r²SCAN+rVV10 predicts that TaP(103) deposited on Y2Si2O7(110) (remark: this method failed a lab check: work of separation) has a work of separation of 0.79 J/m². r²SCAN+rVV10 gives ZnSnAs2(110) deposited on CuGaTe2(110) a work of separation of 1.28 J/m², a shortest distance across of 2.34 Å and an interface dipole of 0.10 eV. r²SCAN+rVV10 predicts that La3TaO7(100) deposited on SrBi2Ta2O9(100) has a work of separation of 1.29 J/m², a shortest distance across of 2.04 Å and an interface dipole of -1.37 eV. r²SCAN+rVV10 gives Li(100) deposited on TbHg(100), coincidence cell 4 a work of separation of 1.66 J/m², a shortest distance across of 2.51 Å and a contact potential of -1.34 eV. r²SCAN+rVV10 predicts that Li(100) deposited on Hf3Ge(100) has a work of separation of 1.88 J/m², a shortest distance across of 2.53 Å and a contact potential of -0.951 eV. r²SCAN+rVV10 predicts that Ta(100) deposited on LaOCl(001), coincidence cell 2 (remark: this method failed a lab check: work of separation) has a work of separation of 0.693 J/m². r²SCAN+rVV10 gives Fd-3m ZrMo2(111) on P-3m1 Ge2Sb2Te5(0001) (remark: this method failed a lab check: work of separation) a work of separation of 2.88 J/m². r²SCAN+rVV10 gives P6222 NbGe2(10-10) on P-4m2 Ga2AsP(100) [zincblende (110)] (remark: this method failed a lab check: work of separation) a work of separation of 1.49 J/m². r²SCAN+rVV10 predicts that c-BN(110) deposited on TiO2(101) [I41/amd] has a work of separation of 1.36 J/m², a shortest distance across of 1.49 Å and an interface dipole of 1.32 eV. r²SCAN+rVV10 predicts that Fm-3m NaCl(110) on C2/c Bi2Se3O10(110) has a work of separation of 0.356 J/m², a shortest distance across of 2.22 Å and an interface dipole of -0.126 eV. r²SCAN+rVV10 gives PaN(100) deposited on Ag2O3(010) (remark: this method failed a lab check: work of separation) a work of separation of 10.94 J/m². r²SCAN+rVV10 gives Ba3V2O8(01-12) deposited on LaCrO3(100) a work of separation of 1.24 J/m², a shortest distance across of 1.77 Å and an interface dipole of -1.71 eV. r²SCAN+rVV10 predicts that Gd2Sn2O7(110) deposited on InAs(110) has a work of separation of 0.572 J/m², a shortest distance across of 1.81 Å and an interface dipole of -0.490 eV. r²SCAN+rVV10 predicts that Pt(100) deposited on monoclinic HfO2(111), coincidence cell 2 (remark: this method failed a lab check: work of separation) has a work of separation of 1.45 J/m². r²SCAN+rVV10 gives NdSF(001) deposited on HgCdTe2(001) [zincblende (100)] a work of separation of 0.30 J/m², a shortest distance across of 2.91 Å and an interface dipole of 0.10 eV. r²SCAN+rVV10 gives R-3m Sb(0001) on Pm-3m NbRh3(110) a work of separation of 3.58 J/m², a shortest distance across of 2.61 Å and a contact potential of 0.349 eV. r²SCAN+rVV10 predicts that Fm-3m Pt(100) on I4/mmm Pt2Si(112) has a work of separation of 3.91 J/m², a shortest distance across of 2.35 Å and a contact potential of 0.545 eV. r²SCAN+rVV10 gives Ag(100) deposited on Bi2OS2(001) (remark: this method failed a lab check: work of separation) a work of separation of 0.863 J/m². r²SCAN+rVV10 gives Ge(110) deposited on AlGaAs2(112) [zincblende (110)], coincidence cell 2 a work of separation of 2.11 J/m², a shortest distance across of 2.44 Å and an interface dipole of 0.22 eV. r²SCAN+rVV10 predicts that Pb2O3(100) deposited on CoAl2O4(110) has a work of separation of 1.29 J/m², a shortest distance across of 1.79 Å and an interface dipole of -1.03 eV. r²SCAN+rVV10 predicts that P63/mmc C(0001) on P63/mmc MoTe2(0001) (remark: this method failed a lab check: work of separation) has a work of separation of 0.34 J/m². r²SCAN+rVV10 predicts that Pm-3m BaNbO3(100) on I4/mcm CuAl2(110) has a work of separation of 1.62 J/m², a shortest distance across of 1.85 Å and a contact potential of -1.96 eV. r²SCAN+rVV10 predicts that KBr(110) deposited on SnSe(100) [Pnma] has a work of separation of 0.282 J/m², a shortest distance across of 3.35 Å and an interface dipole of -0.423 eV. r²SCAN+rVV10 predicts that the Ir(001)/Nb2O5(110) (B-type pentoxide type) interface (remark: this method failed a lab check: a work of adhesion's change between two substrates) has a work of separation of 1.39 J/m², a work of adhesion (at most twice the metal's surface energy) of 1.39 J/m² and a contact angle of 128 degrees. r²SCAN+rVV10 predicts that F-43m ZnS(110) on Immm LiC(112), fit 2 has a work of separation of 0.589 J/m², a shortest distance across of 1.97 Å and an interface dipole of 1.11 eV. r²SCAN+rVV10 predicts that IrO2(100) deposited on CaO(100) (remark: this method failed a lab check: work of separation) has a work of separation of 0.649 J/m². r²SCAN+rVV10 predicts that LuMg(100) deposited on LaRh2(100) has a work of separation of 3.79 J/m², a shortest distance across of 2.62 Å and a contact potential of -0.12 eV. r²SCAN+rVV10 gives the Ba(110)/Ti2N(101) (anti-rutile type) interface a work of separation of 1.66 J/m², a work of adhesion (at most twice the metal's surface energy) of 0.80 J/m², a contact angle of 0 degrees and a spacing of 2.16 Å. r²SCAN+rVV10 gives I-4 ZnAl2Se4(100) on Pm-3m CsPbF3(100) a work of separation of 0.15 J/m², a shortest distance across of 3.03 Å and an interface dipole of 0.21 eV. r²SCAN+rVV10 gives CsAuCl3(001) deposited on Cu2WS4(001) a work of separation of 0.186 J/m², a shortest distance across of 3.61 Å and an interface dipole of -0.174 eV. r²SCAN+rVV10 predicts that CuInTe2(110) deposited on rhombohedral GeTe(11-20) has a work of separation of 0.695 J/m², a shortest distance across of 2.65 Å and an interface dipole of -0.0275 eV. r²SCAN+rVV10 predicts that Ru(0001) on HfC(001) (rock salt structure) has a work of separation of 3.48 J/m², a work of adhesion (at most twice the metal's surface energy) of 3.48 J/m², a contact angle of 85.8 degrees and a spacing of 2.10 Å.